Crystal & Symmetry & Case & Theory & Remark & Result \\
\hline
ScI$_2$Cl & C2/m & - & r2SCAN+rVV10 & - & electrons per atom (filled shells, Sc 3d) 1.6; electrons per atom (filled shells, I 5p) 5.3; band centre from the valence band top (filled shells, I 5p) -1.65 eV; electrons per atom (filled shells, Cl 3p) 5.4; band centre from the valence band top (filled shells, Cl 3p) -3.32 eV \\
P-4m2 InGaSb2(100) [zincblende (110)] on I-42d ZnSnSb2(110) & - & - & r2SCAN+rVV10 & not checked against measurements & valence offset (film less substrate) -0.02 eV; conduction offset (film less substrate) -0.23 eV \\
Zr$_3$FeZn & Fmmm & - & r²SCAN & - & net moment 0.00 μB/atom \\
ordered Ba$_{1.5}$Sr$_{1.5}$Pd$_2$ & Amm2 & - & r²SCAN & - & states at the Fermi level 0.29 per eV per atom \\
SrBiO$_3$ & R$\bar{3}$ & - & r²SCAN & - & electron mass (in the ab plane) 0.34 m_e; electron mass (along c) 0.48 m_e \\
W$_5$As$_4$ & I4/m & - & PBEsol, with faces that a learned potential relaxed and DFT didn't & - & formation energy of a 5 nm particle, from slabs that a learned potential relaxed and DFT didn't 0.144 eV per atom \\
HfP$_2$O$_7$ & P2$_1$/c & - & HSE & - & calculated least direct gap 7.31 eV; calculated band gap with spin-orbit coupling 7.28 eV \\
defect chalcopyrite HgAl$_2$Se$_4$ & - & substitutional Mn impurity at the Al site (Mn$_{Al}$), growth environment most conducive to this defect, lattice site 2c (0, 0.5, 0.25) & r2SCAN with HSE06 band edges & further charges may be stable & formation energy with Fermi level at valence band top (charge -1) 1.74 eV \\
CaSnO3 & Cmcm & - & GGA-PBEsol & - & lowest optical phonon at the zone centre (negative if imaginary) 84.97 cm⁻¹; mean electronic relative permittivity 4.338; long-wavelength refractive index (mean over directions) 2.083 \\
GdCo$_3$B$_2$ & P6/mmm & - & r²SCAN & - & vibrational free energy (50 K) 56 meV/atom; vibrational free energy (100 K) 55 meV/atom; vibrational free energy (200 K) 44 meV/atom; vibrational free energy (298 K) 26 meV/atom; vibrational free energy (600 K) -70 meV/atom; vibrational free energy (1000 K) -253 meV/atom \\
Cs$_3$RbW$_2$S$_8$ & P$\bar{3}$m1 & - & r2SCAN+rVV10 & - & calculated band gap 2.44 eV \\
NaAuO$_2$ & Cmcm & - & r²SCAN & - & energy of formation -0.90 eV/atom \\
Sn4ZnSe2Te3 & R3m & - & r²SCAN & doubtful: the gap is so narrow that the bands may be inverted & hole mass (harmonic mean over directions) 0.475 m_e \\
CdI2-type SnSe$_2$ & - & under +3.38% shear between [11$\bar{2}$0] and [0001] & CHGNet 0.3.0+D3(BJ) (machine-learned potential) & doubtful: it relaxed to a cell whose proportions differ from the given one's by over 8%; without LO-TO splitting & top optical phonon 173 cm-1 \\
Y$_2$Ni$_3$RhSi$_4$ & P$\bar{4}$m2 & - & r²SCAN & - & absorption of a small sphere in water (400 to 700 nm) 18 μm²/μm³; absorption of a small sphere in water (700 to 1350 nm) 6.9 μm²/μm³ \\
C$_{14}$H$_{12}$O$_{10}$Pb$_2$S$_2$ & P2$_1$/c & - & r2SCAN+rVV10 shifted to the HSE06 gap & - & refractive index at 589 nm (along b) 1.89; refractive index at 589 nm (at 42° from a) 1.90; refractive index at 589 nm (at 48° from c) 1.92 \\